Sc2Ta2Fe3Ge in Pn-3m, element: Ge | a learned potential, harmonic, on a structure that the potential relaxed and DFT didn't | edge ratio ν_high/ν_low of the lowest-lying vibrational band gap predicted by an ML potential (1 for a gapless spectrum): 1.07 | E_ZP (ML potential): 32.7 meV per atom | vibrational entropy at 298 K from a machine-learning potential: 257.6 J/(mol K) | Ge phonon band center (MLIP): 186 1/cm | single-axis rms vibrational amplitude of germanium at 298 K with a machine learning interatomic potential: 0.076 Å
AgAu6Zn3 in P21/m, No. 11 | r2SCAN meta-GGA | hull distance: 9 meV per atom | cohesive energy: 2.94 eV atom⁻¹ | Fermi-level density of states: 0.27 per eV per atom | unrenormalised electronic heat capacity coefficient: 6.3 mJ/(mol K²) | crystal density: 15.06 g/cm^3 | formation energy per atom including spin-orbit coupling: -0.167 eV atom⁻¹
EuMnO3 in Pnma | r2SCAN+U | hull distance: 0.0 meV per atom | Fermi-level density of states: 0.91 per eV per atom | unrenormalised electronic heat capacity coefficient: 10.70 mJ/(mol K²) | crystal density: 7.44 g/cm^3
CaZn2P2 in P-3m1, No. 164 | r2SCAN meta-GGA | heat capacity at 50 K and constant volume: 28.0 J/(mol K) | heat capacity at 100 K and constant volume: 68.5 J/(mol K) | heat capacity at 200 K and constant volume: 104.0 J/(mol K) | heat capacity at 298 K and constant volume: 114.5 J/(mol K) | heat capacity at 600 K and constant volume: 122.0 J/(mol K) | heat capacity at 1000 K and constant volume: 123.5 J/(mol K)
RbZn(HSeO3)2Br in P2/c, No. 13 | r2SCAN meta-GGA | heat capacity at 50 K and constant volume: 77 J/(mol K) | heat capacity at 100 K and constant volume: 135 J/(mol K) | heat capacity at 200 K and constant volume: 195 J/(mol K) | heat capacity at 298 K and constant volume: 231 J/(mol K) | heat capacity at 600 K and constant volume: 280 J/(mol K) | heat capacity at 1000 K and constant volume: 300 J/(mol K)
KNa6Au4 in P-6m2 | r2SCAN meta-GGA | hull distance: 35 meV per atom | cohesive energy: 2.17 eV atom⁻¹ | Fermi-level density of states: 0.39 per eV per atom | unrenormalised electronic heat capacity coefficient: 10.0 mJ/(mol K²) | crystal density: 5.51 g/cm^3 | formation energy per atom including spin-orbit coupling: -0.245 eV atom⁻¹
amorphous 69.3TiO2·30.7Al2O3 | r2SCAN+rVV10 (remark: a learned potential made the glass) | phonon entropy S_ph (T = 300 K): 1.82 k_B per atom | zero-point energy: 82.2 meV per atom
LaHoPdTe3 in P21/m | r2SCAN+rVV10 (remark: 4f levels left out) | hull distance: 0.0 meV per atom | Fermi-level density of states: 0.04 per eV per atom | unrenormalised electronic heat capacity coefficient: 0.48 mJ/(mol K²) | crystal density: 7.61 g/cm^3 | formation energy per atom including spin-orbit coupling: -1.500 eV atom⁻¹
TaFe2Ru in F-43m, No. 216 | r2SCAN meta-GGA | hull distance: 66 meV per atom | cohesive energy: 6.04 eV atom⁻¹ | Fermi-level density of states: 0.28 per eV per atom | unrenormalised electronic heat capacity coefficient: 2.60 mJ/(mol K²) | crystal density: 11.88 g/cm^3 | formation energy per atom including spin-orbit coupling: -0.155 eV atom⁻¹
Mn2CrVSe6 in R3, No. 146 | r2SCAN meta-GGA | vibrational contribution to the entropy at 50 K: 34 J/(mol K) | vibrational contribution to the entropy at 100 K: 117 J/(mol K) | vibrational contribution to the entropy at 200 K: 255 J/(mol K) | vibrational contribution to the entropy at 298 K: 346 J/(mol K) | vibrational contribution to the entropy at 600 K: 516 J/(mol K) | vibrational contribution to the entropy at 1000 K: 642 J/(mol K)
PdNi2Al in P4/mmm, No. 123, -1% uniaxial strain along [001] | PBEsol+DMFT | Sommerfeld constant: 21.968 mJ/(mol K²)
Nb4VS8 in P63/mmc | r2SCAN meta-GGA | hull distance: 0.0 meV per atom | cohesive energy: 5.53 eV atom⁻¹ | Fermi-level density of states: 0.36 per eV per atom | unrenormalised electronic heat capacity coefficient: 11.2 mJ/(mol K²) | crystal density: 4.76 g/cm^3
V2Fe3Ge2 in R3m, No. 160 | r2SCAN meta-GGA | heat capacity at 50 K and constant volume: 16.1 J/(mol K) | heat capacity at 100 K and constant volume: 71.4 J/(mol K) | heat capacity at 200 K and constant volume: 134.4 J/(mol K) | heat capacity at 298 K and constant volume: 154.7 J/(mol K) | heat capacity at 600 K and constant volume: 169.4 J/(mol K) | heat capacity at 1000 K and constant volume: 172.9 J/(mol K)
Ru2IrSi3 in P4/mmm, No. 123 | PBEsol+DMFT | Sommerfeld constant: 7.698 mJ/(mol K²)
SrPtCuGe2 in I-4m2, No. 119 | r2SCAN meta-GGA | hull distance: 33 meV per atom | cohesive energy: 4.43 eV atom⁻¹ | Fermi-level density of states: 0.45 per eV per atom | unrenormalised electronic heat capacity coefficient: 5.35 mJ/(mol K²) | crystal density: 8.47 g/cm^3 | formation energy per atom including spin-orbit coupling: -0.589 eV atom⁻¹
Ba8RhPd2In in P2/m, No. 10 | r2SCAN meta-GGA | hull distance: 68 meV per atom | cohesive energy: 3.03 eV atom⁻¹ | Fermi-level density of states: 0.56 per eV per atom | unrenormalised electronic heat capacity coefficient: 16.0 mJ/(mol K²) | crystal density: 4.49 g/cm^3